First-principles data

Calculations on orthorhombic Ba2Au3In5 (Ibam, orthorhombic) with r2SCAN yield a heat of formation of -0.62 eV per atom.
With a learned potential, on a structure that the potential relaxed and DFT didn't, we obtain for orthorhombic MoBC (Cmcm, orthorhombic) a volume of the MLFF-optimized structure without DFT optimization of 8.79 Å³ per atom, a MLFF formation energy E_form of the MLFF-optimised structure without DFT re-optimisation of 0.267 eV per atom and a ΔE_MLIP vs. competing phases (MLIP-relaxed, not DFT-relaxed) of 594 meV per atom.
Calculations on monoclinic C28H32CdO9 (C2, monoclinic) with rVV10 yield a theoretical minimum direct band gap of 2.773 eV.
With r2SCAN, we obtain for tetragonal Na5HgF8 (I-4, tetragonal) an effective mass of electrons of 28.00 m_0.
With Hartree-Fock, we obtain for SrCaSnPbTe4 (P2/m) (+3% uniaxial strain along [010]) a theoretical minimum direct band gap of 6.343 eV.
With PBEsol, we obtain for hexagonal ScCo3B2 (P6/mmm, hexagonal) a bulk elastic modulus of 243 GPa.
Calculations on vanadium replacing Nb in tetragonal Sr3Nb2O7 (I4/mmm, tetragonal) (1 out of 4) with HSE06 yield a ΔE_sub of -1.88 eV.
Calculations on tetragonal FeCo4 (I4/m, tetragonal) with r2SCAN with spin-orbit coupling, self-consistent yield a self-consistent r2SCAN magnetocrystalline anisotropy constant K of 0.30 MJ/m³ and an E_MCA per magnetic atom (self-consistent r2SCAN+SOC) of 0.021 meV.